First-principles data

Cs<sub>3</sub>SO<sub>4</sub>H (space group P-43m, No. 215), fixed Cs<sub>3</sub>SO<sub>4</sub>F cell by DFT-HSE06 → calculated smallest direct gap 4.085 eV, shear modulus (Hill average) 11.46 GPa, Young's modulus (Hill average) 28.99 GPa, elastic constant C11 36.80 GPa, elastic constant C12 12.45 GPa, elastic constant C44 11.00 GPa